Computed values

Q: What does HSE06 hybrid DFT give for Ba4MgIr3O12 (space group R-3m)?
A: The calculated smallest direct band-gap energy Eg,dir is 0.80 eV.

Q: What does HSE06 hybrid DFT give for RbNa2P (space group R3m) (on the lattice of CsNa2P)?
A: The calculated band gap is 0.3 eV.

Q: What does r2SCAN+U give for BaNi3FeO8 (space group C2/m)?
A: The vibrational Helmholtz energy A_vib at 50 K is 74 meV per atom, the vibrational Helmholtz energy A_vib at 100 K is 72 meV per atom, the vibrational Helmholtz energy A_vib at 200 K is 65 meV per atom, the vibrational Helmholtz energy A_vib at 298 K is 51 meV per atom, the vibrational Helmholtz energy A_vib at 600 K is -27 meV per atom and the vibrational Helmholtz energy A_vib at 1000 K is -184 meV per atom.

Task: estimate the r2SCAN meta-GGA result for NaNi4P3 (space group P4/mmm).
Answer: nickel 3d density of states at the Fermi energy per eV per nickel atom 0.72 and phosphorus 3p density of states at the Fermi energy per eV per phosphorus atom 0.44

Q: What does r2SCAN meta-GGA give for the (110) molybdenum iron boride surface (space group P4/mbm) (terminated by a half layer of B over Mo and, on the other side, terminated by a half layer of B over Mo2B2)?
A: The surface energy averaged over both terminations is 3.45 J m-2 and the mean tensile surface stress τ (in-plane average) is 2.9 N/m.

Q: What does r2SCAN+rVV10 give for LiSeBr4 (space group P-1)?
A: The CB effective mass mn* within the layers is 0.37 m_e, the me* (DOS) is 1.9 m_e, the effective conduction band density of states (300 K) is 6.4e+19 cm⁻³, the gap to the next-higher conduction band in the same spin channel is 1.74 eV, the hole effective mass mp* is 0.47 m_e and the effective hole mass in the layer plane is 0.34 m_e.

Task: estimate the r2SCAN meta-GGA result for La2RhGe2 (space group C2/m).
Answer: single-crystal elastic constant C11 110 GPa, single-crystal elastic constant C12 63.6 GPa, single-crystal elastic constant C13 47.8 GPa, single-crystal elastic constant C22 118 GPa, single-crystal elastic constant C23 69.3 GPa and single-crystal elastic constant C33 118 GPa

Task: estimate the r2SCAN meta-GGA result for InTaF6 (space group Fm-3m).
Answer: formation enthalpy -3.1 eV/atom

Q: What does r2SCAN meta-GGA give for NaLiPtF6 (space group P-31c)?
A: The calculated band gap is 3.2 eV.

Q: What does r2SCAN meta-GGA give for Cu2InAlSe4 (space group I-4)?
A: The single-crystal elastic constant C16 is -0.5 GPa.

Task: estimate the AM05 result for K2HfPoO6 (space group Fm-3m).
Answer: Hill-averaged shear modulus GH 97.45 GPa, E_Hill 228.9 GPa, C11 307.1 GPa, C12 22.09 GPa, C44 75.24 GPa and Hill-averaged Poisson ratio 0.174

Q: What does r2SCAN meta-GGA give for hexagonal cobaltous sulfide?
A: The magnetic moment is 0.0 μB per atom.

Task: estimate the r2SCAN+rVV10 result for a neutral S vacancy in orpiment (As2S3) (space group P21/c) (site 4e at 0.39 0.62 0.9, S-rich).
Answer: unrelaxed defect formation energy 1.72 eV and ΔM_tot 0.0 μB

Task: estimate the r2SCAN+rVV10 result for AlHS (space group Pnnm).
Answer: H NQCC (absolute value) 0.072 MHz, H NQR frequency ν_NQR (highest line) 0.055 MHz, zz component of the S electric-field-gradient tensor in its principal axis system -6.32 ×10²¹ V/m², EFG asymmetry (S) 0.07, S NQCC (absolute value) 10.6 MHz and S NQR frequency ν_NQR (highest line) 5.31 MHz

Q: What does BEEF-vdW give for Ni3Sn4 (space group C2/m)?
A: The average DOS within approximately ±0.2 eV of the Fermi level is 0.408 states/eV per atom.

Task: estimate the r2SCAN meta-GGA result for beta-YF3-type gadolinium(III) fluoride (evaluated at temperature T = 600 K).
Answer: percentage ratio of third-order to harmonic forces under classical thermal sampling 22, percent of heat-carrying phonon scattering due to four-phonon processes 9 and coherence contribution to lattice thermal conductivity in percent 24

Q: What does r2SCAN with spin–orbit coupling give for RuOsSb4 (space group P2/m)?
A: The VB spin splitting is 0.00 meV, the α (VB spin splitting) is 0.00 eV Å, the SOC-induced conduction-band spin splitting is 0.00 meV and the conduction-band spin-splitting coefficient α is 0.00 eV Å.

Q: What does r2SCAN meta-GGA give for Y2CoCuGe4 (space group Amm2)?
A: The ħω_p is 3.71 eV, the RMS Fermi velocity is 5.09 ×10⁵ m/s, the product of resistivity and mean free path is 19.5 ×10⁻¹⁶ Ω m², the lowest free-carrier plasma energy is 2.70 eV, the maximum Drude plasma frequency is 4.23 eV and the ρ0λ along the best axis is 16.0 ×10⁻¹⁶ Ω m².

Q: What does DFT (PBEsol) give for a (100)-oriented film of MoIr8 (~8 Å slab cut parallel to {110} of the cubic parent structure, with Co occupying the outermost Ir sites)?
A: The average DOS within approximately ±0.2 eV of the Fermi level is 1.331 states/eV per atom, the electron spin polarization in an energy window around EF is -20.31 % and the maximum local spin moment is 1.775 μB.

Q: What does r2SCAN meta-GGA give for ZrNiAu (space group I4mm)?
A: The average Zr Bader charge is 1.70 e, the average Ni Bader charge is -0.57 e and the average Au Bader charge is -1.13 e.

Q: What does r2SCAN with spin–orbit coupling give for CoRh4Pt (space group P4/mmm)?
A: The orbital moment of Co for c-axis magnetisation is 0.095 μB and the orbital moment μL of Co for spins parallel to the a axis is 0.087 μB.

Task: estimate the r2SCAN+rVV10 with HSE06 band edges result for I4/mmm Pt2Si(112) on F-43m SiGe(110) (remark: this method failed a lab check: a barrier's change between two metals on one substrate).
Answer: Ec − EF at the interface 0.581 eV and EF − Ev at the interface 0.427 eV

Task: estimate the r2SCAN+rVV10 result for a Pb(111) contact to single-layer PtSe2.
Answer: unrelaxed interfacial cleavage energy 0.507 J m-2, monolayer–substrate separation 3.06 Å and WF of the contact 3.91 eV

Q: What does optB88-vdW give for MgCdSe2 (space group Cm) (remark: doubtful: it includes the strain energy of another functional's geometry)?
A: The enthalpy of mixing ΔH_mix from the F-43m end members CdSe and MgSe is 1.823 meV per atom.

Q: What does r2SCAN meta-GGA give for Al2SnSe (space group I-42d) (+1% biaxial strain in the (110) plane)?
A: The unit-cell edge length a is 5.981 Å, the c-axis length is 12.21 Å, the calculated density is 3.827 g/cm^3, the avg. NN distance rNN is 2.587 Å, the minimum first-shell coordination distance d_min of Se is 2.572 Å and the largest Se–ligand distance in the first coordination shell is 2.588 Å.

Q: What does HSE06+BSE give for Cs2O8IBr (space group I-4m2) (under biaxial strain of +1.5% in the (001) plane, other dimensions fixed)?
A: The EB of the lowest-lying direct exciton is 2.914 eV and the E_opt (first bright exciton) is 3.134 eV.

Task: estimate the r2SCAN meta-GGA result for magnesium germanium nitride (space group I-42d) (evaluated at temperature T = 300 K).
Answer: lattice thermal conductivity (κl) along [100] 66 W/(m K), lattice thermal conductivity along [010] 66 W/(m K) and lattice thermal conductivity along [001] 71 W/(m K)

Task: estimate the r2SCAN+U result for YCr(BO3)2 (space group R-3).
Answer: effective density of states in the valence band at 300 K 2.3e+20 cm⁻³, VB1–VB2 splitting in the spin channel of the VBM 0.22 eV and energy separation between the spin-up and spin-down valence-band maxima 1.01 eV

Task: estimate the r2SCAN with spin–orbit coupling result for n-type carriers in Sr2AlSbO6 (space group Fm-3m).
Answer: Seebeck coefficient at 900 K and a carrier concentration of 1e+18 cm⁻³ -495 μV K⁻¹, Seebeck coefficient at 900 K and a carrier concentration of 1e+19 cm⁻³ -300 μV K⁻¹ and Seebeck coefficient at 900 K and a carrier concentration of 1e+20 cm⁻³ -126 μV K⁻¹

Task: estimate the r2SCAN+U result for thortveitite-type dimanganese diphosphate.
Answer: VB1–VB2 splitting in the spin channel of the VBM 0.00 eV

Task: estimate the r2SCAN meta-GGA result for ScHfZn2 (space group P4/mmm).
Answer: bare Drude plasma energy 3.45 eV, lowest bare plasma energy over all polarisations 3.36 eV, first (lowest) plasmon energy 14.41 eV, percentage of solar radiation absorbed by an opaque slab 48 %, T_vis of a 10 nm film 22 % and spectral width of the hyperbolic regime 0.00 eV

Task: estimate the r2SCAN+rVV10 result for the (100) surface of GeSiSe3 (space group P21/c).
Answer: surface semilocal ionization energy 5.61 eV and surface electron affinity χ from a semilocal functional 3.78 eV